Simulation summary

Compound	Symmetry	Case	Method	Result
monoclinic rubidium tantalate	-	gap: G0W0	the Bethe-Salpeter equation (on r2SCAN's bands)	E$_b$^BSE (lowest singlet exciton) 1.293 eV; energy of the first bright exciton relative to the lowest singlet exciton 418 meV; energy difference ΔE between the first non-dark singlet state and the lowest singlet state 224 meV; total oscillator strength density of the lowest-lying bright exciton 0.58 per nm³; first bright exciton's oscillator strength in its most strongly absorbed polarisation 1.7 per nm³; energy of the lowest singlet exciton relative to the lowest triplet 135.7 meV
nitronium nitrate (N2O5)	P63/mmc	gap: G0W0	the Bethe-Salpeter equation (on r2SCAN's bands)	E$_b$^BSE (lowest singlet exciton) 1.638 eV; energy of the first bright exciton relative to the lowest singlet exciton 115 meV; energy difference ΔE between the first non-dark singlet state and the lowest singlet state 18 meV; total oscillator strength density of the lowest-lying bright exciton 0.15 per nm³; first bright exciton's oscillator strength in its most strongly absorbed polarisation 0.2 per nm³; energy of the lowest singlet exciton relative to the lowest triplet 348.1 meV
ThNF	P4/nmm	-	the Bethe-Salpeter equation (on r2SCAN's bands)	E$_b$^BSE (lowest singlet exciton) 0.516 eV; energy of the first bright exciton relative to the lowest singlet exciton 177 meV; total oscillator strength density of the lowest-lying bright exciton 1.03 per nm³; energy of the lowest singlet exciton relative to the lowest triplet 76.9 meV
Na2PdO3	C2/m	-	the Bethe-Salpeter equation (on r2SCAN's bands)	E$_b$^BSE (lowest singlet exciton) 0.932 eV; energy of the first bright exciton relative to the lowest singlet exciton 169 meV; total oscillator strength density of the lowest-lying bright exciton 0.17 per nm³; first bright exciton's oscillator strength in its most strongly absorbed polarisation 0.5 per nm³; energy of the lowest singlet exciton relative to the lowest triplet 427.7 meV
KSrGaH$_6$	F$\bar{4}$3m	-	the Bethe-Salpeter equation (on r2SCAN's bands)	E$_b$^BSE (lowest singlet exciton) 0.733 eV; energy of the first bright exciton relative to the lowest singlet exciton 581 meV; energy difference ΔE between the first non-dark singlet state and the lowest singlet state 581 meV; energy of the lowest singlet exciton relative to the lowest triplet 418.8 meV
K$_2$ZrS$_3$	Cmc2$_1$	gap: G0W0	the Bethe-Salpeter equation (on r2SCAN's bands)	E$_b$^BSE (lowest singlet exciton) 0.690 eV; offset of the lowest optically bright exciton above S$_1$ 0.000 meV; total oscillator strength density of the lowest-lying bright exciton 0.47 per nm³; first bright exciton's oscillator strength in its most strongly absorbed polarisation 1.4 per nm³; energy of the lowest singlet exciton relative to the lowest triplet 72.0 meV
Cs$_2$Cr$_2$O$_7$	C2/m	-	the Bethe-Salpeter equation (on r2SCAN's bands)	E$_b$^BSE (lowest singlet exciton) 2.632 eV; energy of the first bright exciton relative to the lowest singlet exciton 675 meV; total oscillator strength density of the lowest-lying bright exciton 0.30 per nm³; energy of the lowest singlet exciton relative to the lowest triplet 413.3 meV
LuAl$_3$Se$_6$	P$\bar{3}$1c	gap: HSE06	the Bethe-Salpeter equation (on r2SCAN's bands)	E$_b$^BSE (lowest singlet exciton) 0.574 eV; energy of the lowest singlet exciton relative to the lowest triplet 105.2 meV
CsKO	P4/nmm	-	the Bethe-Salpeter equation (on r2SCAN's bands)	E$_b$^BSE (lowest singlet exciton) 0.566 eV; energy of the first bright exciton relative to the lowest singlet exciton 0.000 meV; energy difference ΔE between the first non-dark singlet state and the lowest singlet state 0.000 meV; total oscillator strength density of the lowest-lying bright exciton 0.19 per nm³; first bright exciton's oscillator strength in its most strongly absorbed polarisation 0.3 per nm³; energy of the lowest singlet exciton relative to the lowest triplet 13.5 meV
AgCdVO$_4$	Cmcm	-	the Bethe-Salpeter equation (on r2SCAN's bands)	E$_b$^BSE (lowest singlet exciton) 0.791 eV; energy of the first bright exciton relative to the lowest singlet exciton 118 meV; total oscillator strength density of the lowest-lying bright exciton 0.76 per nm³; first bright exciton's oscillator strength in its most strongly absorbed polarisation 2.3 per nm³; energy of the lowest singlet exciton relative to the lowest triplet 89.3 meV
Li3TaS4	I-42m	-	the Bethe-Salpeter equation (on r2SCAN's bands)	E$_b$^BSE (lowest singlet exciton) 1.284 eV; energy of the first bright exciton relative to the lowest singlet exciton 258 meV; energy difference ΔE between the first non-dark singlet state and the lowest singlet state 258 meV; total oscillator strength density of the lowest-lying bright exciton 1.17 per nm³; first bright exciton's oscillator strength in its most strongly absorbed polarisation 1.8 per nm³; energy of the lowest singlet exciton relative to the lowest triplet 283.5 meV
RbNaF2	R-3m	-	the Bethe-Salpeter equation (on r2SCAN's bands)	E$_b$^BSE (lowest singlet exciton) 1.471 eV; energy of the first bright exciton relative to the lowest singlet exciton 0.000 meV; energy difference ΔE between the first non-dark singlet state and the lowest singlet state 0.000 meV; total oscillator strength density of the lowest-lying bright exciton 2.66 per nm³; first bright exciton's oscillator strength in its most strongly absorbed polarisation 8.0 per nm³; energy of the lowest singlet exciton relative to the lowest triplet 175.5 meV